With vdW-DF-cx, we obtain for A-type La₂O₃ a volume of the unit cell of 80.58 Å³, a number of formula units Z of 1 and a volume per atom of 16.12 Å³.
Calculations on Ag4Bi in Ccce with DFT (r2SCAN) yield a unit-cell volume (Z = 4) of 428.7 Å³.
With DFT (PBEsol), we obtain for Ca3As2 in P63/mmc a cell volume V of 321.3 Å³, a number of atoms in the cell of 10 and a volume per atom of 32.13 Å³.
Calculations on NaSbN₂ in #166 with DFT (LDA) yield a volume of the unit cell (hexagonal axes, 12 atoms) of 149.8 Å³.
With r2SCAN+rVV10, we obtain for TcB3O8 in P212121 a unit cell volume (48 atoms) of 683.5 Å³ and a volume per atom of 14.24 Å³.
With r2SCAN+rVV10, we obtain for Cs₂Sb₂Se₅ in #2 a conventional cell volume (9 atoms) of 318.2 Å³.
With MS-B86bl, we obtain for Mg₃Zr₄Al in #123 a unit-cell volume of 170.4 Å³, a number of atoms in the cell of 8 and a volume per atom of 21.30 Å³.
With r2SCAN+rVV10, we obtain for GaB₂N₃ in #42 a unit cell volume of 245.5 Å³ and a number of formula units Z of 4.